Crystal, Space group, Functional, "Near-Fermi-level density of states (DOS, window half-width ≈ 0.4 eV) [states/eV per atom]"
SrPd2Ga5, Immm, r2SCAN+SOC, 0.296